First-principles data

According to MS-PBEl, Ga2GeSe (No. 122) has a unit cell volume (Z = 4) of 389.0 Å³.

According to DFT-PBEsol, LiAgMgSiSe3Te (P1) has a unit cell volume (8 atoms) of 201.1 Å³.

According to DFT-PBEsol, Mg2AgAuS4 (No. 65) has a unit cell volume of 320.5 Å³ and a number of formula units Z of 2.

According to DFT-r2SCAN, Sr4PBiO (No. 107) has a unit cell volume of 413.1 Å³ and a number of formula units Z of 2.

At the ADP (force field) level, Cr (Fm-3m) shows a unit cell volume (4 atoms) of 53.70 Å³.

According to DFT-r2SCAN, CsBaTa2S6 (No. 164) has a unit cell volume (Z = 2) of 509.6 Å³ and a volume per atom of 25.48 Å³.

At the DFT-r2SCAN level, PdCd6 (Cmcm) shows a unit cell volume (Z = 4) of 575.1 Å³ and a volume per atom of 20.54 Å³.

At the r2SCAN+rVV10 level, InAl2P3 (P3m1) shows a unit cell volume (Z = 1) of 108.5 Å³ and a volume per atom of 18.08 Å³.

According to DFT-r2SCAN, Tc4Os2CN (No. 187) has a unit cell volume of 95.20 Å³, a number of atoms in the cell of 8 and a volume per atom of 11.90 Å³.

At the PET-OMat-S (machine-learned potential) level, W2CoSi (F-43m) shows a unit cell volume of 223.4 Å³, a number of formula units Z of 4 and a volume per atom of 13.96 Å³.

At the optB88-vdW level, InCdAs2 (No. 10) shows a unit cell volume (4 atoms) of 102.4 Å³ and a volume per atom of 25.59 Å³.

At the r2SCAN+U level, Cu3Mg2AlO8 (No. 212) shows a unit cell volume of 560.0 Å³, a number of formula units Z of 4 and a volume per atom of 10.00 Å³.

According to MACE-MPA-0 (machine-learned potential), CrZrCN (No. 8) has a unit cell volume of 82.52 Å³ and a number of atoms in the cell of 8.

According to PET-OMat-S (machine-learned potential), Nb2CuCS2 (No. 156) has a unit cell volume (Z = 1) of 89.53 Å³.

According to PBEsol+D3(BJ), dhcp Al has a unit cell volume of 62.67 Å³ and a number of atoms in the cell of 4.

At the DFT-PBEsol level, Hf3Mo3CN5 (P2/m) shows a unit cell volume of 129.2 Å³ and a number of formula units Z of 1.